First-principles data

crystal, symmetry, case, theory, remark, result
rhombohedral MgO6PtSr3, "R-3c, rhombohedral", Mg vacancy, r2SCAN with HSE06 band edges, -, unpaired-electron count n_unp at a net charge of 0 2; unpaired-electron count n_unp at a net charge of -1 1; unpaired-electron count n_unp at a net charge of -2 0.00
cubic Ga3InN4, "P-43m, cubic", Ga vacancy, r2SCAN with HSE06 band edges, further charges may be stable, unpaired-electron count n_unp at a net charge of +3 0.00; unpaired-electron count n_unp at a net charge of +1 0.00; unpaired-electron count n_unp at a net charge of 0 3; unpaired-electron count n_unp at a net charge of -1 2; unpaired-electron count n_unp at a net charge of -2 1
kyawthuite (bismuth antimonate), "C2/c, monoclinic", W substitutional on Sb, r2SCAN with HSE06 band edges, further charges may be stable, unpaired-electron count n_unp at a net charge of +1 0.00; unpaired-electron count n_unp at a net charge of 0 1
tetragonal Sb2SiZn, "I-42d, tetragonal", Si vacancy, r2SCAN+rVV10 with HSE06 band edges, further charges may be stable, unpaired-electron count n_unp at a net charge of 0 0.00; unpaired-electron count n_unp at a net charge of -3 1
monoclinic MgO4Te, "P2/c, monoclinic", Sb substitutional on Te, r2SCAN with HSE06 band edges, further charges may be stable, unpaired-electron count n_unp at a net charge of 0 1; unpaired-electron count n_unp at a net charge of -1 0.00
orthorhombic calcium magnesium silicide (CaMgSi), "Pnma, orthorhombic", N substitutional on Si, r2SCAN with HSE06 band edges, -, unpaired-electron count n_unp at a net charge of +1 0.00; unpaired-electron count n_unp at a net charge of 0 1
hexagonal MgNa6S4, "P63mc, hexagonal", "S vacancy, Wyck. 2b, frac. coords. 1/3 2/3 0.06", r2SCAN with HSE06 band edges, further charges may be stable, unpaired-electron count n_unp at a net charge of +2 0.00; unpaired-electron count n_unp at a net charge of +1 1; unpaired-electron count n_unp at a net charge of 0 0.00
monoclinic Cu2In2S3Te, "C2, monoclinic", Sn substitutional on In, r2SCAN with HSE06 band edges, -, unpaired-electron count n_unp at a net charge of +1 0.00; unpaired-electron count n_unp at a net charge of 0 1; unpaired-electron count n_unp at a net charge of -1 0.00
X2-YSO, -, Y interstitial, r2SCAN with HSE06 band edges, further charges may be stable, unpaired-electron count n_unp at a net charge of +3 0.00; unpaired-electron count n_unp at a net charge of +2 1; unpaired-electron count n_unp at a net charge of +1 0.00
orthorhombic scandium(III) sulfide (Sc2S3), "Fddd, orthorhombic", Sc interstitial, r2SCAN with HSE06 band edges, further charges may be stable, unpaired-electron count n_unp at a net charge of +3 0.00; unpaired-electron count n_unp at a net charge of +2 1
Ba3MgSb2O9, P63/mmc, "N on O's site, site 6h at 0.52 0.04 0.25", r2SCAN with HSE06 band edges, -, unpaired-electron count n_unp at a net charge of +1 0.00; unpaired-electron count n_unp at a net charge of 0 1; unpaired-electron count n_unp at a net charge of -1 0.00
BaNiO2, Cmcm, O vacancy, r2SCAN with HSE06 band edges, -, unpaired-electron count n_unp at a net charge of +1 1; unpaired-electron count n_unp at a net charge of -1 1